| Crystal | Symmetry | Method | Result |
|---|---|---|---|
| V7ZnBa24O40 | I-4m2, No. 119 | r2SCAN+U | conventional cell volume 2517 Å³; number of formula units Z 2; volume per atom 17.48 Å³ |
| In2GeS | Cm, No. 8 | r2SCAN meta-GGA | conventional cell volume 225.8 Å³; number of formula units Z 2 |